Computed values

1. KGeSb (space group R3m): PBEsol unit-cell volume (hexagonal axes) 282.5 Å³, number of formula units Z 3, volume per atom 31.39 Å³
2. Zr3Si2 (space group P4/mbm, No. 127): revTPSS unit-cell volume 183.6 Å³, number of atoms in the cell 10
3. MgAuZn2Se4 (space group I-42m, No. 121): PET-OMAD-S (machine-learned potential) unit-cell volume 379.8 Å³, number of formula units Z 2
4. beta-InSe (space group P63/mmc): PET-OMat-S+D3(BJ) (machine-learned potential) unit-cell volume 236.2 Å³, number of atoms in the cell 8
5. Ag2In4Sn (space group Cm, No. 8): r2SCAN unit-cell volume (28 atoms) 703.9 Å³
6. Cs2HfSeS2 (space group Cmcm, No. 63): r2SCAN+rVV10 unit-cell volume (24 atoms) 806.9 Å³
7. RuPd2NiSi4 (space group Pm, No. 6): r2SCAN unit-cell volume (16 atoms) 218.8 Å³, volume per atom 13.68 Å³
8. Cu3IrGa8 (space group Pm-3m): PBEsol unit-cell volume 192.6 Å³, number of formula units Z 1
9. K3Sm2AcTe6 (space group C2/m): r2SCAN+rVV10 unit-cell volume (24 atoms) 902.9 Å³
10. WCu (space group P63/mmc): HISS unit-cell volume (4 atoms) 59.28 Å³
11. AlBiO4 (space group Cmmm): SOGGA11 unit-cell volume (Z = 2) 137.0 Å³
12. GaAl2As3 (space group Pmn21, No. 31): HSE06 unit-cell volume 275.3 Å³, number of atoms in the cell 12, volume per atom 22.94 Å³
13. Ta2V4C3S3 (space group C2/c, No. 15): r2SCAN unit-cell volume (Z = 4) 593.8 Å³, volume per atom 12.37 Å³
14. Li5W7Si4N18 (space group P3m1, No. 156): r2SCAN unit-cell volume 340.0 Å³, number of formula units Z 1
15. CdBeO2 (space group I-42d, No. 122): r2SCAN+rVV10 unit-cell volume (Z = 4) 164.0 Å³
16. Mg2Ge3S3Se2 (space group R-3m, No. 166): PET-MAD-S 1.6 (machine-learned potential) unit-cell volume (hexagonal axes) 611.1 Å³, number of formula units Z 3
17. PbNbS3 (space group Pm-3m, No. 221): PET-MAD-S 1.6 (machine-learned potential) unit-cell volume 113.9 Å³, number of formula units Z 1
18. BaV2H2 (space group P-3m1): PBEsol unit-cell volume 78.39 Å³, number of atoms in the cell 5
19. copper gallium oxide (space group Cmc21, No. 36): rev-vdW-DF2 unit-cell volume (Z = 4) 187.5 Å³
20. IrAuS4 (space group P2/m, No. 10): r2SCAN+D3(BJ)-ATM+SOC unit-cell volume (6 atoms) 111.6 Å³
21. HfAg (space group P4/nmm): r2SCANh unit-cell volume 77.40 Å³, number of formula units Z 2
22. hexagonal vanadium diboride: AM05 unit-cell volume 22.92 Å³, number of atoms in the cell 3, volume per atom 7.641 Å³
23. Rb2ZrS2Cl2 (space group I4/mmm, No. 139): r2SCAN unit-cell volume 416.5 Å³, number of formula units Z 2
24. tetragonal Heusler FeRh2Sn: SevenNet-0 (machine-learned potential) (remark: not the ground state) unit-cell volume (8 atoms) 121.5 Å³
25. LaOsGe3 (space group I4mm): BEEF-vdW unit-cell volume (10 atoms) 206.4 Å³
26. La2NiHgO6 (space group R-3): CHGNet 0.3.0 (machine-learned potential) unit-cell volume (hexagonal axes) 396.7 Å³, number of formula units Z 3
27. BaSrSbI (space group R3m, No. 160): HISS unit-cell volume (hexagonal axes) 517.7 Å³, number of formula units Z 3
28. LuNbN2 (space group P63/mmc, No. 194): optB88-vdW unit-cell volume 94.81 Å³, number of atoms in the cell 8, volume per atom 11.85 Å³
29. RbTlRuBr6 (space group P312, No. 149): r2SCAN+rVV10 unit-cell volume (9 atoms) 310.8 Å³
30. CdGeN2 (space group P3m1): PET-OMAD-S (machine-learned potential) unit-cell volume (4 atoms) 53.49 Å³, volume per atom 13.37 Å³
31. GaAl5As6 (space group Pmm2, No. 25): PBEsol unit-cell volume 274.7 Å³, number of atoms in the cell 12
32. rutile cobalt(II) fluoride: PBE+U unit-cell volume (Z = 2) 73.62 Å³